crystal	space group	case	functional	remark	highest optical phonon frequency at Γ [cm^-1]
Li3N	P6/mmm	-2% biaxial strain in the (0001) plane	GGA-PBEsol	without LO-TO splitting	671
Ga2Sb	P63/mmc	+2.4% uniaxial strain along [0001]	r2SCAN meta-GGA	without LO-TO splitting	132